Computed values

* Ag3SAt in P21: r2SCAN+rVV10 Vzz at the S nucleus -3.36 ×10²¹ V/m², sulfur electric field gradient (EFG) asymmetry parameter 0.41, S quadrupolar coupling constant CQ (absolute value) 5.64 MHz, highest nuclear quadrupole resonance frequency of sulfur 2.90 MHz, Vzz at the At nucleus -26.8 ×10²¹ V/m², astatine electric field gradient (EFG) asymmetry parameter 0.10
* Ca5Ag4Al in P4/mmm: r2SCAN meta-GGA Vzz at the Al nucleus -1.52 ×10²¹ V/m², aluminum electric field gradient (EFG) asymmetry parameter 0.00, Al quadrupolar coupling constant CQ (absolute value) 5.39 MHz, highest nuclear quadrupole resonance frequency of aluminum 1.62 MHz
* Hf4ZnC2N in R-3m: r2SCAN meta-GGA Vzz at the Zn nucleus -8.48 ×10²¹ V/m², zinc electric field gradient (EFG) asymmetry parameter 0.00, Zn quadrupolar coupling constant CQ (absolute value) 25.0 MHz, highest nuclear quadrupole resonance frequency of zinc 7.51 MHz, Vzz at the C nucleus 0.15 ×10²¹ V/m², carbon electric field gradient (EFG) asymmetry parameter 0.00
* chromium metaphosphate in C2/c: r2SCAN+U Vzz at the Cr nucleus -1.11 ×10²¹ V/m², chromium electric field gradient (EFG) asymmetry parameter 0.64, Cr quadrupolar coupling constant CQ (absolute value) 4.04 MHz, highest nuclear quadrupole resonance frequency of chromium 2.15 MHz
* PbIn2Br4 in C2/m: r2SCAN+rVV10 Vzz at the Pb nucleus 9.36 ×10²¹ V/m², lead electric field gradient (EFG) asymmetry parameter 0.07, Vzz at the In nucleus -1.91 ×10²¹ V/m², indium electric field gradient (EFG) asymmetry parameter 0.16, In quadrupolar coupling constant CQ (absolute value) 35.6 MHz, highest nuclear quadrupole resonance frequency of indium 5.93 MHz
* YPd3Ag2 in Cmmm: r2SCAN meta-GGA Vzz at the Y nucleus 2.69 ×10²¹ V/m², yttrium electric field gradient (EFG) asymmetry parameter 0.43, Vzz at the Ag nucleus -5.55 ×10²¹ V/m², silver electric field gradient (EFG) asymmetry parameter 0.31
* LiAgHg2Br6 in R-3: r2SCAN+rVV10 Vzz at the Li nucleus 0.00 ×10²¹ V/m², Vzz at the Br nucleus 34.1 ×10²¹ V/m², bromine electric field gradient (EFG) asymmetry parameter 0.45, Br quadrupolar coupling constant CQ (absolute value) 255 MHz
* Zr6IrPd in I4/mmm: r2SCAN meta-GGA Vzz at the Pd nucleus -5.95 ×10²¹ V/m², palladium electric field gradient (EFG) asymmetry parameter 0.00, Pd quadrupolar coupling constant CQ (absolute value) 94.9 MHz, highest nuclear quadrupole resonance frequency of palladium 28.5 MHz
* LaAu2Sn2 in I4/mmm: r2SCAN meta-GGA Vzz at the La nucleus 8.87 ×10²¹ V/m², lanthanum electric field gradient (EFG) asymmetry parameter 0.00, La quadrupolar coupling constant CQ (absolute value) 44.2 MHz, highest nuclear quadrupole resonance frequency of lanthanum 9.47 MHz, Vzz at the Sn nucleus -15.3 ×10²¹ V/m², tin electric field gradient (EFG) asymmetry parameter 0.00
* Nb3Ru4Zn in P4/mmm: r2SCAN meta-GGA Vzz at the Ru nucleus 1.72 ×10²¹ V/m², ruthenium electric field gradient (EFG) asymmetry parameter 0.76, Ru quadrupolar coupling constant CQ (absolute value) 19.2 MHz, highest nuclear quadrupole resonance frequency of ruthenium 5.28 MHz, Vzz at the Zn nucleus 0.05 ×10²¹ V/m², zinc electric field gradient (EFG) asymmetry parameter 0.00
* ZrMoP in P-62m: r2SCAN meta-GGA Vzz at the Zr nucleus 4.80 ×10²¹ V/m², zirconium electric field gradient (EFG) asymmetry parameter 0.79, Zr quadrupolar coupling constant CQ (absolute value) 20.4 MHz, highest nuclear quadrupole resonance frequency of zirconium 5.59 MHz, Vzz at the Mo nucleus 4.42 ×10²¹ V/m², molybdenum electric field gradient (EFG) asymmetry parameter 0.10
* C2HO2Cl3 in P21/c: r2SCAN+rVV10 Vzz at the H nucleus 2.33 ×10²¹ V/m², hydrogen electric field gradient (EFG) asymmetry parameter 0.15, H quadrupolar coupling constant CQ (absolute value) 0.161 MHz, highest nuclear quadrupole resonance frequency of hydrogen 0.127 MHz
* Y2PtS in R-3m: r2SCAN meta-GGA Vzz at the Y nucleus -2.62 ×10²¹ V/m², yttrium electric field gradient (EFG) asymmetry parameter 0.00, Vzz at the S nucleus -0.53 ×10²¹ V/m², sulfur electric field gradient (EFG) asymmetry parameter 0.00, S quadrupolar coupling constant CQ (absolute value) 0.897 MHz, highest nuclear quadrupole resonance frequency of sulfur 0.448 MHz
* KMgCoCl6 in P312: r2SCAN+U+rVV10 Vzz at the Cl nucleus 16.4 ×10²¹ V/m², chlorine electric field gradient (EFG) asymmetry parameter 0.50, Cl quadrupolar coupling constant CQ (absolute value) 32.3 MHz, highest nuclear quadrupole resonance frequency of chlorine 16.8 MHz
* CuMg3Sn2S8 in Imm2: r2SCAN meta-GGA Vzz at the Cu nucleus 1.49 ×10²¹ V/m², copper electric field gradient (EFG) asymmetry parameter 0.18, Cu quadrupolar coupling constant CQ (absolute value) 7.90 MHz, highest nuclear quadrupole resonance frequency of copper 3.97 MHz, Vzz at the Sn nucleus -7.72 ×10²¹ V/m², tin electric field gradient (EFG) asymmetry parameter 0.19
* Ba3Pd2Cu in Pnma: r2SCAN meta-GGA Vzz at the Cu nucleus 5.81 ×10²¹ V/m², copper electric field gradient (EFG) asymmetry parameter 0.12, Cu quadrupolar coupling constant CQ (absolute value) 30.9 MHz, highest nuclear quadrupole resonance frequency of copper 15.5 MHz
* CaSi2B2O8 in P-1: r2SCAN meta-GGA Vzz at the Ca nucleus -2.12 ×10²¹ V/m², calcium electric field gradient (EFG) asymmetry parameter 0.61, Ca quadrupolar coupling constant CQ (absolute value) 2.09 MHz, highest nuclear quadrupole resonance frequency of calcium 0.431 MHz
* barium magnesium disilicate in C2/c: r2SCAN meta-GGA Vzz at the Ba nucleus -5.53 ×10²¹ V/m², barium electric field gradient (EFG) asymmetry parameter 0.81, Ba quadrupolar coupling constant CQ (absolute value) 31.5 MHz, highest nuclear quadrupole resonance frequency of barium 17.4 MHz, Vzz at the Mg nucleus -1.36 ×10²¹ V/m², magnesium electric field gradient (EFG) asymmetry parameter 0.58
* La2PdO2 in I4/mmm: r2SCAN meta-GGA Vzz at the La nucleus 5.51 ×10²¹ V/m², lanthanum electric field gradient (EFG) asymmetry parameter 0.00, La quadrupolar coupling constant CQ (absolute value) 27.4 MHz, highest nuclear quadrupole resonance frequency of lanthanum 5.88 MHz, Vzz at the O nucleus 0.67 ×10²¹ V/m², oxygen electric field gradient (EFG) asymmetry parameter 0.00
* K5NaO2Se in P4/mmm: r2SCAN+rVV10 Vzz at the Na nucleus -6.15 ×10²¹ V/m², sodium electric field gradient (EFG) asymmetry parameter 0.00, Na quadrupolar coupling constant CQ (absolute value) 15.5 MHz, highest nuclear quadrupole resonance frequency of sodium 7.73 MHz, Vzz at the O nucleus 1.56 ×10²¹ V/m², oxygen electric field gradient (EFG) asymmetry parameter 0.00
* K3LiZr3S8 in R-3m: r2SCAN meta-GGA Vzz at the K nucleus -2.25 ×10²¹ V/m², potassium electric field gradient (EFG) asymmetry parameter 0.76, K quadrupolar coupling constant CQ (absolute value) 3.28 MHz, highest nuclear quadrupole resonance frequency of potassium 1.79 MHz, Vzz at the Li nucleus 0.011 ×10²¹ V/m², lithium electric field gradient (EFG) asymmetry parameter 0.00
* MgCo4P2 in P42/mnm: r2SCAN meta-GGA Vzz at the Mg nucleus -1.32 ×10²¹ V/m², magnesium electric field gradient (EFG) asymmetry parameter 0.85, Mg quadrupolar coupling constant CQ (absolute value) 6.35 MHz, highest nuclear quadrupole resonance frequency of magnesium 1.72 MHz, Vzz at the Co nucleus 3.03 ×10²¹ V/m², cobalt electric field gradient (EFG) asymmetry parameter 0.66
* Ba3Ag3In in Cmcm: r2SCAN meta-GGA Vzz at the In nucleus -5.96 ×10²¹ V/m², indium electric field gradient (EFG) asymmetry parameter 0.34, In quadrupolar coupling constant CQ (absolute value) 111 MHz, highest nuclear quadrupole resonance frequency of indium 18.4 MHz
* TlAgI3 in P21/m: r2SCAN+rVV10 Vzz at the Tl nucleus -8.99 ×10²¹ V/m², thallium electric field gradient (EFG) asymmetry parameter 0.20, Vzz at the Ag nucleus 2.47 ×10²¹ V/m², silver electric field gradient (EFG) asymmetry parameter 0.74
* Nb4C2AsS in P-6m2: r2SCAN meta-GGA Vzz at the C nucleus 0.38 ×10²¹ V/m², carbon electric field gradient (EFG) asymmetry parameter 0.00, Vzz at the As nucleus -3.73 ×10²¹ V/m², arsenic electric field gradient (EFG) asymmetry parameter 0.00, As quadrupolar coupling constant CQ (absolute value) 28.1 MHz, highest nuclear quadrupole resonance frequency of arsenic 14.0 MHz
* TiVSe3 in R-3: r2SCAN meta-GGA Vzz at the Ti nucleus -2.45 ×10²¹ V/m², titanium electric field gradient (EFG) asymmetry parameter 0.00, Ti quadrupolar coupling constant CQ (absolute value) 14.6 MHz, highest nuclear quadrupole resonance frequency of titanium 3.13 MHz, Vzz at the V nucleus 0.48 ×10²¹ V/m², vanadium electric field gradient (EFG) asymmetry parameter 0.00
* VMnRu2 in P4/mmm: r2SCAN meta-GGA Vzz at the V nucleus 0.90 ×10²¹ V/m², vanadium electric field gradient (EFG) asymmetry parameter 0.08, V quadrupolar coupling constant CQ (absolute value) 1.13 MHz, highest nuclear quadrupole resonance frequency of vanadium 0.243 MHz, Vzz at the Mn nucleus 1.23 ×10²¹ V/m², manganese electric field gradient (EFG) asymmetry parameter 0.21
* CsRbKH3 in P21/m: r2SCAN+rVV10 Vzz at the Cs nucleus 1.11 ×10²¹ V/m², cesium electric field gradient (EFG) asymmetry parameter 0.38, Cs quadrupolar coupling constant CQ (absolute value) 0.092 MHz, highest nuclear quadrupole resonance frequency of cesium 0.019 MHz, Vzz at the Rb nucleus -3.08 ×10²¹ V/m², rubidium electric field gradient (EFG) asymmetry parameter 0.36
* Ti2RhN in R-3m: r2SCAN meta-GGA Vzz at the Ti nucleus -0.52 ×10²¹ V/m², titanium electric field gradient (EFG) asymmetry parameter 0.00, Ti quadrupolar coupling constant CQ (absolute value) 3.10 MHz, highest nuclear quadrupole resonance frequency of titanium 0.663 MHz, Vzz at the Rh nucleus 2.26 ×10²¹ V/m², rhodium electric field gradient (EFG) asymmetry parameter 0.00
* TlSr2Al2F11 in I4/mmm: r2SCAN meta-GGA Vzz at the Al nucleus 0.71 ×10²¹ V/m², aluminum electric field gradient (EFG) asymmetry parameter 0.00, Al quadrupolar coupling constant CQ (absolute value) 2.53 MHz, highest nuclear quadrupole resonance frequency of aluminum 0.758 MHz
* RaBPO5 in P3221: r2SCAN meta-GGA Vzz at the Ra nucleus -23.3 ×10²¹ V/m², radium electric field gradient (EFG) asymmetry parameter 0.13, Vzz at the B nucleus -0.85 ×10²¹ V/m², boron electric field gradient (EFG) asymmetry parameter 0.62, B quadrupolar coupling constant CQ (absolute value) 0.838 MHz, highest nuclear quadrupole resonance frequency of boron 0.445 MHz
* Tl2BaThBr8 in Pmmm: r2SCAN+rVV10 Vzz at the Th nucleus -14.6 ×10²¹ V/m², thorium electric field gradient (EFG) asymmetry parameter 0.99, Th quadrupolar coupling constant CQ (absolute value) 1100 MHz, highest nuclear quadrupole resonance frequency of thorium 292 MHz